First-principles data

r²SCAN gives YNi<sub>2</sub>As<sub>2</sub> (I4/mmm, no. 139) an E above hull of 69 meV per atom, an energy of cohesion of 4.66 eV atom⁻¹, a D(E<sub>F</sub>) of 0.33 per eV per atom, an unrenormalised electronic heat capacity coefficient of 3.90 mJ/(mol K²) and a density of 7.45 g cm⁻³.

r2SCAN+U+rVV10 predicts that Cs<sub>2</sub>KCu<sub>2</sub>Br<sub>6</sub> (C2/m, no. 12) has an E above hull of 64 meV per atom, a D(E<sub>F</sub>) of 0.32 per eV per atom, an unrenormalised electronic heat capacity coefficient of 8.4 mJ/(mol K²) and a density of 3.86 g cm⁻³.

r2SCAN+rVV10 gives amorphous Ge34As28Te38 (remark: a learned potential made the glass) a S<sub>vib</sub>(300 K) of 5.09 k_B per atom and a zero-point energy of 24.4 meV per atom.

r2SCAN+rVV10 predicts that amorphous aluminum silicon lanthanum oxynitride (Al<sub>0.55</sub>Si<sub>0.3</sub>La<sub>0.15</sub>O<sub>1.081</sub>N<sub>0.38</sub>) (remark: a learned potential made the glass) has a S<sub>vib</sub>(300 K) of 1.78 k_B per atom and a zero-point energy of 91.1 meV per atom.